DFT results

We ran DFT-PBEsol on ScZrRuCo (space group P4mm, no. 99) and found that its elastic modulus C13 is 89.55 GPa, its elastic modulus C33 is 277.9 GPa, its elastic modulus C44 is 54.22 GPa, its VRH Poisson's ratio is 0.306, its polycrystalline longitudinal sound velocity is 5.702 km s⁻¹ and its transverse elastic wave velocity in the polycrystal is 3.015 km s⁻¹.